{"compound": "triclinic GaSe₂", "space_group": "P1", "system": "at T = 600 K", "method": "r2SCAN+rVV10", "third-order anharmonic force in classically sampled thermal configurations as a percent of the harmonic force": 26, "percentage of the inverse lifetime of heat-carrying phonons due to four-phonon collisions": 15, "percentage contribution of tunneling to thermal conductivity": 5}